DFT results

compound	symmetry	method	remark	result
LuBiO$_3$	Pnma, #62	r2SCAN meta-GGA	-	conventional cell volume (20 atoms) 288.0 Å³; volume per atom 14.40 Å³
Ti4BeN2	Cmcm	r2SCAN meta-GGA	-	conventional cell volume 324.2 Å³; number of atoms in the cell 28; volume per atom 11.58 Å³
HfNbInAl	P4mm	r2SCAN meta-GGA	-	conventional cell volume 75.88 Å³; number of atoms in the cell 4
NiAs-type RhBi	P6$_3$/mmc, #194	AM05	-	conventional cell volume 82.09 Å³; number of atoms in the cell 4; volume per atom 20.52 Å³
BaSnMoO$_6$	P$\bar{1}$, #2	r2SCAN meta-GGA	-	conventional cell volume (72 atoms) 1077 Å³
ordered W$_{0.5}$Mo$_{0.5}$S$_{1.5}$Se$_{0.5}$	P3m1, #156	GFN1-xTB (tight binding)	doubtful: it relaxed to a cell whose proportions differ from the given one's by over 8%	conventional cell volume (6 atoms) 106.3 Å³
Cs$_3$KF$_4$	Pm$\bar{3}$m, #221	DFT (PBE)	-	conventional cell volume 213.6 Å³; number of formula units Z 1
Mg$_3$ZrTi$_2$Pd$_6$	Immm, #71	PET-MAD-S 1.6 (machine-learned potential)	-	conventional cell volume 389.8 Å³; number of formula units Z 2
Rb3KIn4Bi4H4	R3m	HSE06 hybrid DFT	-	conventional cell volume (hexagonal axes) 1543 Å³; number of atoms in the cell 48
Co$_2$PtSi$_6$	Immm, #71	DFT-LDA	-	conventional cell volume 241.1 Å³; number of atoms in the cell 18
PbFe$_2$O$_4$	P1, #1	HSE06 hybrid DFT	-	conventional cell volume 119.2 Å³; number of formula units Z 1; volume per atom 17.03 Å³
Li2TaNbO6	Pmm2	r2SCAN meta-GGA	-	conventional cell volume 123.3 Å³; number of formula units Z 1
1T-PtSSe	-	PBE+D3(BJ)	-	conventional cell volume 55.00 Å³; number of atoms in the cell 3
Ti$_2$Mo	I4/mmm, #139	r2SCAN meta-GGA	-	conventional cell volume 98.64 Å³; number of atoms in the cell 6; volume per atom 16.44 Å³
TiPt$_2$Al	P4/mmm, #123	EAM (force field)	doubtful: it relaxed to a cell whose proportions differ from the given one's by over 8%	conventional cell volume (Z = 1) 62.24 Å³
Cs2HgBr	Cmcm	optB88-vdW	-	conventional cell volume 814.8 Å³; number of atoms in the cell 16
CaScPdPt	F$\bar{4}$3m, #216	r2SCAN meta-GGA	-	conventional cell volume 305.3 Å³; number of atoms in the cell 16; volume per atom 19.08 Å³
Cd$_2$BiCl	R3m, #160	MACE-MPA-0 (machine-learned potential)	doubtful: it relaxed to a cell whose proportions differ from the given one's by over 8%	conventional cell volume (hexagonal axes) 429.9 Å³; number of formula units Z 3; volume per atom 35.83 Å³
In2AlN2Sb	P3m1	r2SCAN+SOC	-	conventional cell volume 113.1 Å³; number of atoms in the cell 6
MgSc$_2$In	P4/mmm, #123	BEEF-vdW	-	conventional cell volume 91.04 Å³; number of formula units Z 1
AgPd$_2$Sn	Pmm2, #25	MACE-MPA-0 (machine-learned potential)	-	conventional cell volume 138.8 Å³; number of formula units Z 2; volume per atom 17.36 Å³
HfZr$_2$	P$\bar{6}$m2, #187	MACE-MPA-0 (machine-learned potential)	-	conventional cell volume (3 atoms) 68.63 Å³
In$_3$GaTe$_4$	R$\bar{3}$m, #166	PET-MAD-S 1.6 (machine-learned potential)	-	conventional cell volume (hexagonal axes) 697.0 Å³; number of formula units Z 3
lithium arsenide	P6/mmm, #191	DFT (PBEsol)	-	conventional cell volume (4 atoms) 85.08 Å³
Mg$_8$Hg$_7$TcTe$_{16}$	R3m, #160	r2SCAN+rVV10	-	conventional cell volume (hexagonal axes) 3257 Å³; number of formula units Z 3
CdHg2ZnS4	P3m1	optPBE-vdW	-	conventional cell volume 202.8 Å³; number of formula units Z 1
LaTaSbO6	P312	vdW-DF-cx	-	conventional cell volume (9 atoms) 132.6 Å³
IrAl	R$\bar{3}$m, #166	DFT (PBE)	-	conventional cell volume (hexagonal axes, Z = 3) 82.32 Å³
Ag3PS4	Pmn21	PET-OMAD-S+D3(BJ) (machine-learned potential)	-	conventional cell volume (16 atoms) 312.5 Å³; volume per atom 19.53 Å³
MgLaAgGe$_2$	F222, #22	HISS+SOC	-	conventional cell volume (Z = 4) 428.6 Å³
silver niobate	R3c, #161	BLYP	-	conventional cell volume (hexagonal axes, Z = 6) 396.2 Å³; volume per atom 13.21 Å³
ErAgTe$_2$	P3m1, #156	optB86b-vdW	-	conventional cell volume (Z = 1) 123.7 Å³; volume per atom 30.92 Å³